- K$_{2}$NiPbN$_{6}$O$_{12}$ in Fm$\bar{3}$, cubic, neutral v$_\text{N}$, 44-atom cell: PBEsol net spin moment of the cell 5 μB, largest spin moment on one atom 1.365 μB
- NdMg2Ag in Fm-3m: r²SCAN unscreened plasma energy of free electrons 2.76 eV, lowest plasmon 10.75 eV, sunlight absorbed by an opaque piece 47 %, daylight through a 10 nm film 27 %, mean interband ε2 from 800 to 2500 nm 29
- Ba$_{4}$As$_{2}$HBr in R$\bar{3}$m, rhombohedral, +3% biaxial strain in the (0001) plane, other dimensions held: HSE06 lowest optical phonon at the zone centre (negative if imaginary) 24.79 cm⁻¹
- Cd$_{4}$MgHgSe$_{4}$Te$_{2}$ in Pmm2, orthorhombic, at 3 GPa: r²SCAN volume 29 Å³ per atom
- Ba$_{3}$BiN in P6$_{3}$/mmc, hexagonal, N 1s XPS peak: HSE06 binding energy from the valence band top 393.75 eV
- palladium selenite in P2$_{1}$/m, monoclinic, electron transport: r2SCAN with spin–orbit coupling (remark: The undoped crystal's own electrons and holes change the coefficient by 10 μV/K or more up to 10¹⁸ per cm³ at 900 K, and the second set's often at heavier doping and lower temperature too. Those values hang on the gap, and on giving electrons and holes the same relaxation time. r2SCAN usually makes a gap too narrow. HSE06 gives these bands a gap of 2.80 eV) Seebeck coefficient at 300 K (doping 1e+18 per cm³) -650 μV/K, Seebeck coefficient at 300 K (doping 1e+19 per cm³) -453 μV/K, Seebeck coefficient at 300 K (doping 1e+20 per cm³) -263 μV/K, Seebeck coefficient at 300 K (doping 1e+21 per cm³) -116 μV/K
- K2YbP4O12 in I-4: r2SCAN shifted to the HSE06 gap refractive index at 589 nm (across c) 1.61, refractive index at 589 nm (along c) 1.64
- CoPtNiSi₃ in No. 25, under uniaxial strain of -3.6% in the [100] direction: PBEsol+DMFT largest lasting moment of a d shell in the paramagnet 0.100 μB, largest instantaneous moment of a d shell 1.315 μB, mass enhancement of the quasiparticles 1.129
- BaIn in Pmma: r²SCAN states at the Fermi level per eV per atom of its element (Ba 5d) 0.40, states at the Fermi level per eV per atom of its element (In 5s) 0.026, states at the Fermi level per eV per atom of its element (In 5p) 0.42
- InGaAlP$_{3}$ in C222$_{1}$, orthorhombic: r2SCAN+D4 calculated smallest direct gap 1.955 eV
- MgLa2TiO6 in R-3: r2SCAN+D3(BJ) lowest optical phonon at the zone centre (negative if imaginary) -26.78 cm⁻¹, mean electronic relative permittivity 4.859, long-wavelength refractive index (mean over directions) 2.204, birefringence (extraordinary less ordinary index) -0.063
- double perovskite Ca$_{2}$FeIrO$_{6}$: Meep, on r2SCAN with the gap of HSE06 wire-grid extinction ratio at 365 nm 11.7 dB, wire-grid transmittance at 365 nm 72 %
- Al$_{2}$SnTe in I$\bar{4}$2d, tetragonal: LAK (remark: doubtful) electron effective mass 0.19 electron masses
- Dy$_{3}$Cu$_{4}$Ge$_{4}$ in Immm, orthorhombic: r²SCAN shear modulus 75.2 GPa, Young's modulus 183 GPa, Poisson ratio 0.22, density 8.98 g/cm³, hydrostatic bulk modulus 109 GPa, universal anisotropy index 0.10
- MgCd2Zn3Te6 in P3m1: r²SCAN calculated band gap 1.4 eV
- BaSr$_{2}$MgSi$_{2}$O$_{8}$ in P$\bar{3}$m1, trigonal, v$_\text{Mg}$: r2SCAN with HSE06 band edges zero phonon line (electron capture at charge -1) 5.35 eV, relaxation energy (electron capture at charge -1) 1.28 eV, mean phonon energy (electron capture at charge -1) 59 meV, lower bound on the Huang Rhys factor (electron capture at charge -1) 21.7, classical barrier to nonradiative capture (electron capture at charge -1) 3.25 eV, emission peak if radiative (electron capture at charge -1) 4.07 eV
- IrGe$_{4}$ in P3$_{1}$21, trigonal: r²SCAN magnetic moment 0.0 μB per atom
- CuNb8Mo3O30(O2) in P1, (1-10) surface: r²SCAN (remark: may be polar) surface energy 0.6 J/m²
- Cs$_{5}$Cd$_{2}$Tl$_{11}$ in Amm2, orthorhombic: r²SCAN calculated band gap with spin-orbit coupling 0.00 eV
- CaGeSi in R$\bar{3}$m, rhombohedral: r²SCAN bulk modulus 62 GPa
- ordered WAl$_{0.5}$Ga$_{0.5}$Se$_{4}$ in Cm, monoclinic: r²SCAN density 6.932 g/cm³, mean distance to the nearest neighbour 2.455 Å, lattice constant a 11.49 Å, lattice constant b 7.108 Å, lattice constant c 6.491 Å, β of the conventional cell 97.91 °
- BaSrZnBi$_{2}$ in Cmc2$_{1}$, orthorhombic: HSE06 calculated band gap 0.4 eV
- LiAc$_{3}$Fe$_{2}$O$_{9}$ in P$\bar{3}$m1, trigonal: r2SCAN+U states at the Fermi level per eV per atom of its element (Fe 3d) 0.14, states at the Fermi level per eV per atom of its element (Ac 6d) 0.001, states at the Fermi level per eV per atom of its element (Ac 5f) 0.004, states at the Fermi level per eV per atom of its element (O 2p) 0.10
- Nb$_{2}$VTe$_{4}$ in C2/m, monoclinic: r²SCAN field gradient Vzz (Nb) -2.68 ×10²¹ V/m², field gradient's asymmetry (Nb) 0.29, quadrupole coupling size (Nb) 20.8 MHz, highest NQR line (Nb) 3.44 MHz, field gradient Vzz (V) -0.45 ×10²¹ V/m², field gradient's asymmetry (V) 0.13
- ScHfAs$_{2}$ in R$\bar{3}$m, rhombohedral: r²SCAN quadrupole coupling size (Hf) 233 MHz, highest NQR line (Hf) 49.9 MHz, field gradient Vzz (As) -0.25 ×10²¹ V/m², field gradient's asymmetry (As) 0.00, quadrupole coupling size (As) 1.85 MHz, highest NQR line (As) 0.927 MHz
- Al₃CeFe₂ in P6/mmm: PET-OMat-S (machine-learned potential) volume 16 Å³ per atom
- Ba$_{2}$Ca$_{3}$Zn$_{2}$ in Cmmm, orthorhombic: r²SCAN nearest neighbours (Ca–Zn) 3.16 Å, nearest neighbours (Ba–Zn) 3.50 Å, nearest neighbours (Ca–Ca) 3.89 Å
- BeZn$_{4}$S$_{4}$Se in Imm2, orthorhombic: r²SCAN density 4.159 g/cm³, mean distance to the nearest neighbour 2.293 Å, lattice constant a 3.766 Å, lattice constant b 3.766 Å, lattice constant c 26.89 Å, mean distance from the Be site to its 4 nearest neighbours 2.184 Å
- IrRh in Pmmn, orthorhombic, (010) face, 11.4 Å film: MS0 (remark: doubtful: it includes the strain energy of another functional's geometry) surface energy 3.1 J/m²
- amorphous Si76Ta17Y7 oxide: a learned potential density 3.205 g/cm³, number density 64.581 atoms/nm³, mean coordination of the cations 4.332
- AgAuSe$_{4}$ in P2/c, monoclinic, at 600 K: r²SCAN lattice thermal conductivity (a) 0.76 W/(m K), lattice thermal conductivity (b) 0.39 W/(m K), lattice thermal conductivity (c) 1.0 W/(m K)
- Y2RuZn2 in Immm: r²SCAN field gradient Vzz (Y) -2.14 ×10²¹ V/m², field gradient's asymmetry (Y) 0.47, field gradient Vzz (Ru) -12.5 ×10²¹ V/m², field gradient's asymmetry (Ru) 0.40, quadrupole coupling size (Ru) 139 MHz, highest NQR line (Ru) 40.5 MHz